DFT results

Calculations on tetragonal Sc-Ti-Pd-Al compound ScTiPd4Al2 (space group P4/mmm, tetragonal) with MACE-MPA-0 (machine-learned potential) (remark: without LO-TO splitting) yield an ω_max(Γ) of 279 cm^-1.
With PET-OMAD-S (machine-learned potential), we obtain for monoclinic Cd3SeTe5Zn3 (space group P2/m, monoclinic) (remark: without LO-TO splitting) an ω_max(Γ) of 152 cm^-1.
Calculations on monoclinic As2BCs3 (space group C2/c, monoclinic) with r2SCAN+rVV10 (remark: without LO-TO splitting) yield an ω_max(Γ) of 1000 cm^-1.
With MACE-MPA-0 (machine-learned potential), we obtain for trigonal ordered CdSe0.5Te0.5 (space group P3m1, trigonal) (remark: without LO-TO splitting) an ω_max(Γ) of 172 cm^-1.
With HSE06, we obtain for In4NP2Bi (space group Pmm2) (remark: doubtful: differences from other cells or methods may come from unequal k-meshes, smearings or other settings; without LO-TO splitting) an ω_max(Γ) of 400 cm^-1.
Calculations on spinel mercury chromite with r2SCAN+U (remark: without LO-TO splitting) yield an ω_max(Γ) of 676 cm^-1.
Calculations on monoclinic cesium potassium gold antimonide (CsKAuSb) (space group P2_1/m, monoclinic) (at 2 GPa) with PBEsol (remark: without LO-TO splitting) yield an ω_max(Γ) of 191 cm^-1.
With HSE06, we obtain for trigonal hafnium chromium aluminum carbide (HfCr3Al2C2) (space group P3m1, trigonal) (remark: without LO-TO splitting) an ω_max(Γ) of 704 cm^-1.
Calculations on trigonal rubidium lithium scandium antimonide (RbLi2ScSb2) (space group P-3m1, trigonal) with MACE-MPA-0 (machine-learned potential) (remark: without LO-TO splitting) yield an ω_max(Γ) of 386 cm^-1.
Calculations on chalcopyrite CuAlSe2 (space group I-42d) with PBEsol (remark: without LO-TO splitting) yield an ω_max(Γ) of 360 cm^-1.
With r²SCAN, we obtain for MgCd2ZnTe4 (space group R3m) (remark: without LO-TO splitting) an ω_max(Γ) of 268 cm^-1.
Calculations on trigonal calcium cobalt oxide (CaCo2O6) (space group P-31m, trigonal) (+1.5% uniaxial strain along [11-20]) with PBEsol (remark: without LO-TO splitting) yield an ω_max(Γ) of 670 cm^-1.
With r²SCAN, we obtain for monoclinic copper chromium hafnium sulfide (CuCrHfS4) (space group Cm, monoclinic) (remark: without LO-TO splitting) an ω_max(Γ) of 391 cm^-1.
With PET-OMat-S+D3(BJ) (machine-learned potential), we obtain for rhombohedral B7NP6 (space group R3, rhombohedral) (remark: without LO-TO splitting) an ω_max(Γ) of 869 cm^-1.
With HSEsol, we obtain for cubic Ru-Cu-Zn-Sn compound RuCuZnSn (space group F-43m, cubic) (remark: doubtful: differences from other cells or methods may come from unequal k-meshes, smearings or other settings; without LO-TO splitting) an ω_max(Γ) of 198 cm^-1.
With r²SCAN, we obtain for rhombohedral cesium zinc phosphide (Cs4ZnP2) (space group R-3m, rhombohedral) (remark: without LO-TO splitting) an ω_max(Γ) of 413 cm^-1.
With EAM (force field), we obtain for tetragonal Ag-Cu compound Ag7Cu (space group P4/mmm, tetragonal) (remark: without LO-TO splitting) an ω_max(Γ) of 197 cm^-1.
Calculations on monoclinic Gd4O4Se4Ti (space group C2/m, monoclinic) with r²SCAN (remark: has imaginary modes; without LO-TO splitting) yield an ω_max(Γ) of 618 cm^-1.
Calculations on cubic Hf-Pt-Ni-Zn compound HfPtNiZn (space group F-43m, cubic) (+2% biaxial strain in the (111) plane) with PET-OMat-S (machine-learned potential) (remark: without LO-TO splitting) yield an ω_max(Γ) of 184 cm^-1.
With PBEsol, we obtain for rhombohedral Sr-Ni-Zn compound SrNiZn2 (space group R3m, rhombohedral) (remark: without LO-TO splitting) an ω_max(Γ) of 235 cm^-1.
Calculations on orthorhombic Mg-Sc-Zn-Ga compound MgScZnGa (space group Pmmm, orthorhombic) with PBEsol (remark: without LO-TO splitting) yield an ω_max(Γ) of 277 cm^-1.
With PBEsol, we obtain for cubic Hf-Fe-Co-In compound HfFeCoIn (space group F-43m, cubic) (remark: without LO-TO splitting) an ω_max(Γ) of 231 cm^-1.
Calculations on rhombohedral ordered GeS0.25Se0.25Te0.5 (space group R3m, rhombohedral) (-1.5% biaxial strain in the (0001) plane, other dimensions held) with PBEsol (remark: without LO-TO splitting) yield an ω_max(Γ) of 231 cm^-1.
With r²SCAN, we obtain for tetragonal ordered CdS0.5Se0.5 (space group I4_1/amd, tetragonal) (at 2 GPa) (remark: without LO-TO splitting) an ω_max(Γ) of 254 cm^-1.